Simulation summary

| Crystal | Space group | Theory | Superconducting gap [meV] | Gap spread [%] | London penetration depth [nm] | Coherence length [nm] | Sommerfeld coefficient with phonon enhancement [mJ/(K² mol of formula units)] | States of both spins at Fermi level [per eV per atom] |
|---|---|---|---|---|---|---|---|---|
| hexagonal Zr6Bi2P | P-62m, no. 189 | PBEsol+SOC | 0.42 | 30 | 120 | 67 | 28 | 0.80 |